formula; symmetry; functional; result
Sn₂Cu₂La₃; Immm, no. 71; r²SCAN+rVV10; cell volume (14 atoms) 380.5 Å³
half-Heusler NiScSb; F-43m, no. 216; GGA-PBEsol; "unit cell volume 219.9 Å³; number of atoms in the cell 12"
matlockite-type barium fluoride iodide; -; r²SCAN+rVV10; "unit cell volume 170.9 Å³; number of formula units Z 2"
RuCs₂ClBr₅; I4mm, no. 107; GGA-PBEsol; unit-cell volume (18 atoms) 574.6 Å³